BeMnO6Si2 (C2/c, No. 15) by r2SCAN+U => convex hull distance ΔE_hull 18 meV/atom, volumetric mass density 3.32 g/cm^3
CuMgZn11 (C2/m, No. 12) by r2SCAN meta-GGA => dNN(Cu–Zn) 2.51 Å, distance between nearest zinc atoms 2.52 Å, dNN(Mg–Zn) 3.04 Å
CaGaInO4 (Pnma, No. 62) by HSE06 hybrid DFT => enthalpy of formation -2.1 eV per atom
Au3Hf (Pmmn, No. 59) by r2SCAN meta-GGA => unscreened Drude ħω_p 4.76 eV, minimum Drude plasma frequency over polarization directions 3.72 eV, first (lowest) plasmon energy 12.64 eV, localised surface plasmon Q factor (−ε1/ε2) for 633 nm light 0.00, total solar absorptance of an opaque surface 44 %, fraction of daylight transmitted by a 10-nm-thick film 29 %